DFT results

crystal; symmetry; case; functional; remark; result
W2CuNi; P4/mmm; -; HSE; -; frequency of the lowest Γ-point optical mode (negative values denote imaginary frequencies) 107.2 cm-1
C4H6FeO6; P212121; -; r²SCAN+U+rVV10; -; "number of 2p electrons per oxygen atom in filled states 4.8; normalized first moment of the occupied O 2p projected density of states about the VBM -5.20 eV"
triclinic SrAuF6; P-1, No. 2; temp. 300 K; r²SCAN; -; "lattice thermal conductivity κ_L 1.7 W/(m·K); isotope-pure lattice thermal conductivity (LTC) 1.7 W/(m·K); polycrystalline lattice thermal conductivity (100 nm grain size) 1.5 W/(m·K); phonon thermal diffusivity 0.62 mm²/s; isochoric heat capacity Cv 2.69 MJ/(m³ K); specific-heat-weighted anharmonic phonon linewidth in percent of frequency 5.0"
VF4; P21/c; -; optB86b-vdW; -; largest atomic spin magnetic moment 0.978 Bohr magnetons
Ti10Ga3Sb3; Fmm2; -; r²SCAN; -; "largest atomic magnetic moment 0.38 Bohr magnetons; volume magnetization μ_0M 0.00 T; unsigned degree of spin polarisation at E_F 0.00 %; E(lowest non-FM order) − E(FM) -11 meV per magnetic atom"
orthorhombic VFeIrPt; Pmmm, No. 47; -; GGA-PBEsol; doubtful; bulk modulus K 250 GPa
tetragonal Na2CaEuF8; I-4m2, No. 119; -; r²SCAN; -; "energy above the convex hull 6 meV/atom; E_coh per atom 4.51 eV atom⁻¹; density 4.08 g/cm³"
rhombohedral Na3SmBr6; R-3, No. 148; hole transport; HSE; -; "maximum PF/τ at room temperature 15 ×10¹⁰ W/(m K² s); maximum PF/τ at 600 K 20 ×10¹⁰ W/(m K² s); maximum PF/τ at 900 K 22 ×10¹⁰ W/(m K² s)"
TlSe-type thallium monosulfide; -; (301) surface, terminated by S over 2 Tl; r²SCAN+rVV10; -; specific surface energy 0.41 J/m2
Sr2MgBiSb; Cmc21; -; r²SCAN+rVV10 and r²SCAN; -; "Frohlich constant for electrons 0.731; binding energy of the electron polaron 14 meV; polaron mass for electrons 0.35 m_e; valence-band Fröhlich constant 0.816; polaron binding energy for holes 16 meV; hole effective mass including the polaron correction 0.46 m_e"
tetragonal Co2PtNiAl2; P4mm, No. 99; -; r²SCAN; -; "average DOS within approximately ±0.2 eV of the Fermi level 0.513 states/eV per atom; spin polarization near the Fermi level -13.36 %; largest atomic spin magnetic moment 1.688 Bohr magnetons"
orthorhombic BaSi2; Pnma; -0.8% biaxial strain in the (010) plane; r²SCAN; -; frequency of the lowest Γ-point optical mode (negative values denote imaginary frequencies) 54.21 cm-1